{"compound": "Ti₅In₃", "space_group": "Cmmm", "method": "DFT (PBEsol)", "volume of the unit cell [Å³]": 288.6, "number of atoms in the cell": 16}
{"compound": "CsCl-type AgLi", "space_group": "Pm-3m", "method": "DFT (PBE)", "volume of the unit cell (Z = 1) [Å³]": 32.05}
{"compound": "Mg2SiO4", "space_group": "Fd-3m", "method": "PET-OMAD-S (machine-learned potential)", "volume of the unit cell [Å³]": 528.8, "number of formula units Z": 8}
{"compound": "In2AlAs3", "space_group": "P3m1", "method": "DFT (PBE)", "volume of the unit cell (Z = 1) [Å³]": 164.2, "volume per atom [Å³]": 27.36}
{"compound": "Ni₂AgGe", "space_group": "Fm3̄m", "method": "r2SCAN meta-GGA", "volume of the unit cell [Å³]": 206.7, "number of formula units Z": 4}
{"compound": "KPrS₂", "space_group": "R3̄m", "method": "DFT (PBEsol)", "volume of the unit cell (hexagonal axes) [Å³]": 320.8, "number of formula units Z": 3}
{"compound": "SrIrGa", "space_group": "P4/nmm", "method": "r2SCAN meta-GGA", "volume of the unit cell (Z = 2) [Å³]": 143.0}
{"compound": "AgIr₂Cu", "space_group": "P4/mmm", "method": "DFT (PBEsol)", "volume of the unit cell (4 atoms) [Å³]": 56.40}